First-principles data

Formula	Symmetry	Case	Theory	Remark	Result	measured
Mo2Fe3Si	P63/mmc	-	DFT-r2SCAN	-	Si-site V_zz -2.33 ×10²¹ V/m²; Si-site field-gradient asymmetry parameter 0.00	-
cubic In₂O₃	-	defect pair of Mo replacing In and C replacing O	DFT-HSE06	the host may rearrange around C_O–Mo_In(+8); C_O–Mo_In(+8) may not be converged; a level of C_O–Mo_In may be missing; shallow levels aren't counted	highest stable q 8 e	-
Zr2Rh3Al9	C2/c	-	DFT-r2SCAN	-	nearest-neighbour bond length d(Rh–Al) 2.47 Å; nearest-neighbour bond length d(Zr–Al) 2.93 Å	-
(010)-oriented Zr₃GaN surface	Cmcm, No. 63	2 Ga termination above 2 Zr and, on the other side, 2 Zr termination above Zr	DFT-r2SCAN	-	mean E_surf 2.18 J/m^2; azimuthally averaged mean surface stress (tensile > 0) 1.6 N/m	-
InSbSe	Pm	-	r2SCAN+rVV10	-	E_exfol 15.9 meV/Å²; exfoliation energy excluding the vdW contribution 4.69 meV/Å²	-
PdIn₃Sn	C2/m, No. 12	-	DFT-r2SCAN	-	plasma frequency 5.63 eV; rms band velocity at the Fermi level 8.69 ×10⁵ m/s; ρ_0λ product 14.2 ×10⁻¹⁶ Ω m²; smallest principal plasma frequency 5.13 eV; largest intraband plasma frequency 6.46 eV; best-axis ρλ 11.5 ×10⁻¹⁶ Ω m²	-
C₁₄H₁₅IO₄S	P-1, No. 2	-	r2SCAN+rVV10	-	density of states effective mass for electrons 4.2 m_0; conduction band effective density of states N_c at 300 K 2.2e+20 per cm³; energy of the next conduction band above the lowest one 0.05 eV; effective hole mass 7.5 m_0; valence-band density-of-states effective mass 6.8 m_0; VB effective density of states at 300 K 4.4e+20 per cm³	-
La₆RuIrPt₂	R3, No. 146	-	DFT-r2SCAN	-	unscreened intraband plasma energy 2.14 eV; lowest plasmon excitation energy 10.93 eV; opaque-surface solar absorptance α_sol 47 %; visible light transmittance of a 10 nm film 28 %; hyperbolic spectral bandwidth Δ(ħω) 0.00 eV; average imaginary part of the interband relative permittivity (800–2500 nm) 33	-
V₃MoC₄	Imma, No. 74	-	revTPSS	doubtful: it includes the strain energy of another functional's geometry	energy per atom referenced to the P4/mmm atomic arrangement -6.196 meV/atom	-
C₂₂H₂₄CuN₆O₁₀	P-1, No. 2	-	r2SCAN+rVV10	-	VB effective density of states at 300 K 5.6e+20 per cm³; energy offset ΔE to the next same-spin valence band 0.53 eV; energy separation between the spin-up and spin-down valence-band maxima 0.13 eV	-
Y₄Pt	I4/m, No. 87	-	DFT-r2SCAN	-	PDOS(E_F) of yttrium 4d orbitals per eV per atom of Y 0.55; PDOS(E_F) of platinum 5d orbitals per eV per atom of Pt 0.17	-
(001)-oriented Mn₂Pt₆Ni surface	Fmmm, No. 69	slab thickness = 5.8 Å	DFT-HSE06	not the ground state; doubtful	work function Φ 4.98 eV	-
Sc₆AgIn₅	P2/m, No. 10	-	DFT-r2SCAN	-	Fermi-level density of states 0.63 per eV per atom	-
LiSrAlF₆ (LiSAF)	-	-	vdW-DF2	-	computed smallest direct gap 7.06 eV	optical gap = 10.4 eV (optical absorption edge)
Ba₄SbAsO	Cmcm, No. 63	-	r2SCAN+rVV10	-	average volume of barium atoms by Bader partitioning 29.1 Å³; average volume of antimony atoms by Bader partitioning 57.0 Å³; average volume of arsenic atoms by Bader partitioning 50.2 Å³; average volume of oxygen atoms by Bader partitioning 16.5 Å³	-
melt-quenched amorphous Sb-Ge-Te-Se (25 at.% Ge, 16 at.% Te and 14 at.% Se, balance Sb)	-	-	r2SCAN+rVV10	a learned potential made the glass	mass per unit volume 5.664 g/cc; Young's modulus 31.617 GPa; average coordination number 3.033; bond length (mean) 2.719 Å; ΔE_form 0.043 eV atom⁻¹	-